Computed values

According to DFT (PBE), Al$_3$NPAs in P3m1 has a cell volume of 108.2 Å³, a number of atoms in the cell of 6 and a volume per atom of 18.03 Å³.
According to r2SCAN meta-GGA, Sn$_2$PdLa in Cmcm has a cell volume of 406.2 Å³, a number of atoms in the cell of 16 and a volume per atom of 25.38 Å³.
According to r2SCAN+rVV10, CsSbS$_2$ in P2$_1$/c has a cell volume of 514.2 Å³ and a number of formula units Z of 4.
According to SevenNet-0+D3(BJ) (machine-learned potential), ZrSe in I4$_1$md has a cell volume of 157.5 Å³ and a number of atoms in the cell of 8.